Simulation summary

formula & symmetry & case & theory & remark & result \\
\hline
Al5GaO9 & P-3 & - & HSE06 & - & theoretical band gap 7.1 eV \\
TaNiS5 & Cmcm & - & r2SCAN+rVV10 & - & mean phonon frequency (Ni) 242 cm-1; mean phonon frequency (Ta) 151 cm-1; mean phonon frequency (S) 256 cm-1 \\
GaRuSc & Cmcm & - & PBEsol & - & lowest optical phonon at the zone centre (negative if imaginary) 116.0 cm⁻¹ \\
SnAs2Se4 & R-3m & - & r2SCAN+rVV10 shifted to the HSE06 gap & - & refractive index at long wavelengths 5.74; electronic permittivity 33.0; refractive index at 589 nm 5.76; birefringence at long wavelengths 0.345; birefringence at 589 nm 1.847; onset of direct absorption at 1 per μm 0.84 eV \\
Tl2MgGeSe4 & I-42m & - & r2SCAN+rVV10 & - & electrons per atom (filled shells, Se 4p) 4.6; band centre from the valence band top (filled shells, Se 4p) -2.27 eV \\
kesterite-type SnZnCu2S4 & - & V_S defect, in the growth that favours it most & r2SCAN with HSE06 band edges & further charges may be stable & formation energy with Fermi level at valence band top (charge 0) 1.12 eV \\
L10 MnGa & P4/mmm & at 600 K & r²SCAN & - & median free path (heat carriers) 5.4 nm; median speed (heat carriers) 2.4 km/s; median lifetime (heat carriers) 2.2 ps \\
NpHgPb2O8 & Cmmm & - & r²SCAN & - & field gradient Vzz (Pb) -22.1 ×10²¹ V/m²; field gradient's asymmetry (Pb) 0.33 \\
Ga3Au6Sr2 & R-3c & - & r²SCAN & - & states at the Fermi level 0.28 per eV per atom \\
Pm-3m YPd3(100) on Pnma PtSi(011) & - & - & r2SCAN+rVV10 & - & work of separation 3.51 J/m²; shortest distance across 2.27 Å; contact potential -0.25 eV \\
Sn2O & C222 & - & r2SCAN+rVV10 & - & volume 24 Å³/atom \\
Al2IrMgBa & P4/mmm & - & r²SCAN & - & mean interband ε2 from 800 to 2500 nm 7.3 \\